Computed values

Within DFT-r2SCAN, Cu3Au-type CdPt3 is found to have a magnetic moment of 0.00 μB per atom.
Within vdW-DF-cx, tolbachite (CuCl2) (space group C2/m) (remark: in its own antiferromagnetic order) is found to have a magnetic moment of 0.00 μB per atom.
Within DFT-r2SCAN, CoFe2NPt (space group P4/mmm) is found to have a magnetic moment of 1.55 μB per atom.
Within DFT-r2SCAN, O2ScSr (space group P4/mmm) is found to have a magnetic moment of 0.00 μB per atom.
Ba3PS (space group P3m1) was studied in r²SCAN+rVV10 (remark: the magnetic order is undecided), where its magnetic moment equals 0.19 μB per atom.
H16Mg3Mn2 (space group P-4) was studied in DFT-r2SCAN, where its magnetic moment equals 0.00 μB per atom.
Within DFT-r2SCAN, Co4Ga4Y3 (space group I-43m) is found to have a magnetic moment of 0.00 μB per atom.
Within r²SCANh, CsGe2K2NaSi2 (space group Pnma) is found to have a magnetic moment of 0.00 μB per atom.
Within DFT-r2SCAN, CrN3U2 (space group Immm) is found to have a magnetic moment of 0.00 μB per atom.
Within DFT-r2SCAN, La3MgY (space group C2/m) is found to have a magnetic moment of 0.04 μB per atom.
Within DFT-r2SCAN, IrLiLu2O6 (space group P21/c) is found to have a magnetic moment of 0.00 μB per atom.
CoInMnNi (space group F-43m) was studied in DFT-r2SCAN, where its magnetic moment equals 1.31 μB per atom.
In2Pt9Rh (space group P4/mmm) was studied in DFT-r2SCAN, where its magnetic moment equals 0.22 μB per atom.
Within DFT-r2SCAN, Hg3SeS2 (space group C2) is found to have a magnetic moment of 0.00 μB per atom.
Cu2Te3Ti (space group C2/m) was studied in r²SCAN+rVV10, where its magnetic moment equals 0.00 μB per atom.
Mn3SbTe3 (space group P63/m) was studied in r²SCAN+rVV10, where its magnetic moment equals 0.00 μB per atom.
MoSc5 (space group Cm) was studied in DFT-r2SCAN, where its magnetic moment equals 0.00 μB per atom.
Ca2InY (space group P4mm) was studied in DFT-r2SCAN, where its magnetic moment equals 0.04 μB per atom.
infinite-layer CaFeO2 (space group P4/mmm) was studied in optB88-vdW+U, where its magnetic moment equals 1.00 μB per atom.
Within DFT-HSE06, MnPt (space group Pmma) is found to have a magnetic moment of 0.00 μB per atom.
Cu3IrNi4 (space group P2/c) was studied in DFT-r2SCAN, where its magnetic moment equals 0.38 μB per atom.
Cl8Cu3Pd (space group C2/m) was studied in r²SCAN+rVV10, where its magnetic moment equals 0.00 μB per atom.
Within DFT-r2SCAN, FeMn4Ni4Pt (space group P4mm) (+1.6% biaxial strain in the (001) plane, other dimensions held) is found to have a magnetic moment of 2.19 μB per atom.
GaMnRu2 (space group R-3m) (+1.5% biaxial strain in the (10-10) plane) was studied in HSE12s, where its magnetic moment equals 0.00 μB per atom.